Calculated properties

r2SCAN+rVV10 run on Zr2FeGaC [P4/mmm] (remark: not the ground state) finished: magnetic moment = 2.42 μB/formula unit
r2SCAN+U+rVV10 run on MnVOF5·4H2O [P2_1] (remark: the magnetic order is undecided) finished: magnetic moment = 0.00 μB/formula unit
HSEsol run on CuFeO2 [C2/m] finished: magnetic moment = 0.00 μB/formula unit
DFT (PBEsol) run on Co2FeB2 [P4/mbm] (remark: another spin order may be lower) finished: magnetic moment = 2.20 μB/formula unit
DFT (PBE) run on FeCoPt2 [F-43m] (remark: another spin order may be lower) finished: magnetic moment = 5.45 μB/formula unit
DFT-LDA run on Li4Fe3CoS8 [R-3m] (remark: another spin order may be lower) finished: magnetic moment = 3.03 μB/formula unit
r2SCAN meta-GGA run on AlSi2C2N [Pmn2_1] finished: magnetic moment = 0.00 μB/formula unit
r2SCAN meta-GGA run on MgZnSn [F-43m] finished: magnetic moment = 0.00 μB/formula unit
DFT (PBE) run on CaLaIn2 [I4/mmm] finished: magnetic moment = 0.00 μB/formula unit
PBE+D3(BJ) run on Ti3VS8 [P2/m] (remark: another spin order may be lower) finished: magnetic moment = 0.89 μB/formula unit
r2SCAN meta-GGA run on Sn(PO4)Cl [C2/c] finished: magnetic moment = 0.00 μB/formula unit
r2SCAN meta-GGA run on Re5B6 [P6_3/mmc] finished: magnetic moment = 0.00 μB/formula unit
r2SCAN meta-GGA run on TiSi15C16 [P3m1] finished: magnetic moment = 0.00 μB/formula unit
r2SCAN meta-GGA run on CrBe7Sn8Sb16 [I-4] (remark: the magnetic order is undecided) finished: magnetic moment = 4.00 μB/formula unit
DFT (PBEsol) run on Zr2Mo2CrC5 [R3m] (remark: another spin order may be lower) finished: magnetic moment = 1.68 μB/formula unit
r2SCAN+U run on Ba5Cr5O14 [P-3m1] finished: magnetic moment = 0.00 μB/formula unit